Computed values

Q: What does r²SCAN+rVV10 give for ZnBiTlCl6 in P-31c?
A: The volume is 29.5 Å^3/atom.

Task: estimate the r²SCAN result for Fe3Ta4 in P6/mmm.
Answer: calculated density 14.12 g cm⁻³, ΔE vs. competing phases 17 meV per atom, cohesive energy 6.61 eV/atom and DOS at EF 0.72 per eV per atom